Calculated properties

Calculations on AlNa₃O₈P₂ (space group C2/m, #12) with r²SCAN yield a mean net atomic charge of Na from Bader analysis of 0.89 e, a mean net atomic charge of Al from Bader analysis of 2.62 e, a mean net atomic charge of P from Bader analysis of 3.88 e and a mean net atomic charge of O from Bader analysis of -1.63 e. Calculations on NaS₂Tm (space group R-3m, #166) with r²SCAN (remark: 4f levels left out) yield a calculated minimum direct band gap of 3.65 eV.